DFT-PBEsol run on OsPTi [P-62m, hexagonal] finished: E_form = -0.91 eV atom⁻¹
r2SCAN+rVV10 run on Sc4Se3Si [I4/mmm, tetragonal] finished: E_form = -1.65 eV atom⁻¹
HSEsol run on mullite-type BiMn2O5 finished: polycrystalline shear modulus G = 79.8 GPa, effective isotropic Young modulus Y = 205 GPa, Poisson coefficient ν in the isotropic approximation = 0.284, stiffness matrix element C11 = 175 GPa, stiffness matrix element C12 = 116 GPa, stiffness matrix element C13 = 94.2 GPa
r2SCAN+rVV10 run on La3Na3PaS8 [R-3m, rhombohedral] finished: number of electrons in occupied 3p states per S atom = 4.7, occupied S 3p band center relative to the valence band maximum = -3.47 eV
DFT-r2SCAN run on Ca2AgAu4Al3 [P-4m2] finished: average Bader charge of Ca = 1.47 e, average Bader charge of Ag = -0.21 e, average Bader charge of Au = -1.86 e, average Bader charge of Al = 1.57 e
DFT-r2SCAN run on C4O3Zr8(010) slab [C2/m, monoclinic] finished: surface energy per unit area = 1.63 J/m²
r2SCAN+rVV10 run on CdF2 (110) [Fm-3m] with a TaB2 (10-12) [P6/mmm] overlayer, coincidence cell 2 (remark: this method failed a lab check: work of separation) finished: ideal work of separation = 2.15 J/m²
r2SCAN + spin-orbit coupling run on CsH2PO4 [P21], holes (remark: The holes are so heavy that they may hop rather than move in bands, which the calculation assumes) finished: thermopower at 600 K for a doping level of 1e+18 cm⁻³ = 798 μV/K, thermopower at 600 K for a doping level of 1e+19 cm⁻³ = 600 μV/K, thermopower at 600 K for a doping level of 1e+20 cm⁻³ = 401 μV/K, thermopower at 600 K for a doping level of 1e+21 cm⁻³ = 200 μV/K
DFT-HSE06 run on Ba3Fe2O9Tc [P-3m1, trigonal] finished: calculated band-gap energy = 1.16 eV
DFT-r2SCAN run on AsIn3P2 [Cc, monoclinic] finished: atomic volume = 26.6 Å³ per atom
DFT-r2SCAN run on Ag4GeO4 [P-1] finished: valence-band hole effective mass at an angle of 6° to c = 1.6 m₀, effective mass of holes at 11° to the ac-plane normal = 4.0 m₀
DFT-PBEsol run on Mo4NbPt2Ru [P-4m2, tetragonal] finished: lowest zone-centre optic mode frequency (negative when imaginary) = 52.18 1/cm